DFT results

SrSc2O4 (strontium scandate) (Pnma, #62), vacant Sr site
functional: r2SCAN with HSE06 band edges
number of unpaired electrons per defect of charge +1: 1
number of unpaired electrons per defect of charge 0: 0.00
number of unpaired electrons per defect of charge -1: 1
number of unpaired electrons per defect of charge -2: 0.00

ScVTe2O8 (P2_1/c, #14), Te antisite on the Sc site
functional: r2SCAN+rVV10 with HSE06 band edges
E_ZPL (electron capture, initial charge +3): 2.12 eV
reorganisation energy λ for electron capture by a centre of charge +3: 1.11 eV
average phonon energy ⟨ħω⟩ for electron trapping at a defect of charge +3: 60 meV
lower bound on the Huang–Rhys factor S for electron capture in charge state +3: 18.5
classical barrier for nonradiative electron capture in the +3 charge state: 0.23 eV
free-to-bound emission peak (radiative electron capture, initial q = +3): 1.01 eV

SiSe2 (silicon diselenide) (P2_1/c, #14), interstitial Si
functional: r2SCAN+rVV10 with HSE06 band edges
(-2/-1) double acceptor level above the valence band: 2.78 eV
(-2/-1) double acceptor level below the conduction band: 0.31 eV

CuAlZrS4 (Imma, #74), holes
functional: r2SCAN + SOC
remark: The undoped crystal's own electrons and holes change the coefficient by 10 μV/K or more up to 10¹⁸ per cm³ at 300 K, up to 10¹⁹ at 600 K and up to 10²⁰ at 900 K, and the second set's often at heavier doping and lower temperature too. Those values, of which some even have their sign reversed, hang on the gap, and on giving electrons and holes the same relaxation time. r2SCAN usually makes a gap too narrow. HSE06 gives these bands a gap of 0.86 eV
Seebeck coefficient at 300 K and a carrier concentration of 1e+18 cm⁻³: 465 uV/K
Seebeck coefficient at 300 K and a carrier concentration of 1e+19 cm⁻³: 355 uV/K
Seebeck coefficient at 300 K and a carrier concentration of 1e+20 cm⁻³: 187 uV/K
Seebeck coefficient at 300 K and a carrier concentration of 1e+21 cm⁻³: 55 uV/K